r2SCAN+rVV10 shifted to the HSE06 gap run on K5CaTaP4 [Cc, monoclinic] finished: refractive index at 589 nm for light polarized along b = 2.72, n(589 nm) at 29° from c = 2.79, principal refractive index at 589 nm (25° from a) = 2.83
r2SCAN+U+rVV10 shifted to the HSE06 gap run on (H3O)2LiTiF6 [C2/m, monoclinic] finished: n(589 nm) at 51° from c = 1.42, refractive index at 589 nm for light polarized along b = 1.45, principal refractive index at 589 nm (28° from a) = 1.47
r2SCAN shifted to the HSE06 gap run on V2WO8 [Cm, monoclinic] finished: n(589 nm) at 12° from c = 2.32, refractive index at 589 nm for light polarized along b = 2.38, principal refractive index at 589 nm (12° from a) = 2.49
r2SCAN+rVV10 shifted to the HSE06 gap run on C4H6CuN6Na2O4 [P2/c, monoclinic] finished: n(589 nm) at 46° from c = 1.58, principal refractive index at 589 nm (14° from a) = 1.67, refractive index at 589 nm for light polarized along b = 2.02
r2SCAN+rVV10 shifted to the HSE06 gap run on Rb2PtI4 [I4/mmm] finished: refractive index perpendicular to the c axis at 589 nm = 2.12, refractive index along the c axis at 589 nm = 1.77
r2SCAN+rVV10 shifted to the HSE06 gap run on Na3Np2SbTe6 [C2/m, monoclinic] finished: index of refraction at 589 nm for light polarized perpendicular to the ab-plane = 3.22, principal refractive index at 589 nm (31° from a) = 3.68, refractive index at 589 nm in a direction 31° from the b axis = 4.48
r2SCAN+rVV10 shifted to the HSE06 gap run on AlPSe4 [P222] finished: refractive index na at 589 nm = 2.48, refractive index at 589 nm for light polarized along b = 2.50, refractive index along the c axis at 589 nm = 2.38
r2SCAN+rVV10 shifted to the HSE06 gap run on Mg(ClO3)2·2H2O [P21/c, monoclinic] finished: refractive index at 589 nm for light polarized along b = 1.53, principal refractive index at 589 nm (14° from a) = 1.66, n(589 nm) at 21° from c = 1.69
r2SCAN+U shifted to the HSE06 gap run on ZnMnSiO5 [P-1, triclinic] finished: principal refractive index at 589 nm (33° from a) = 2.17, refractive index at 589 nm in a direction 44° from the b axis = 2.21, index of refraction at 589 nm almost perpendicular to the ab-plane = 2.31
r2SCAN shifted to the HSE06 gap with spin–orbit coupling run on BiF3 [P-3c1, trigonal] finished: refractive index perpendicular to the c axis at 589 nm = 1.97, refractive index along the c axis at 589 nm = 1.98 [measured: BiF3 (cubic, Fm-3m): refractive index 1.74 (at 589 nm)]
r2SCAN shifted to the HSE06 gap run on K2LiV5O14·5H2O [P-1, triclinic] finished: principal refractive index at 589 nm (7° from a) = 2.03, n(589 nm) at 48° from c = 2.04, refractive index at 589 nm in a direction 35° from the b axis = 2.08
r2SCAN+rVV10 shifted to the HSE06 gap run on CsPaTe2Cl [P21/m] finished: principal refractive index at 589 nm (9° from a) = 2.14, index of refraction at 589 nm almost perpendicular to the ab-plane = 2.31, refractive index at 589 nm for light polarized along b = 2.50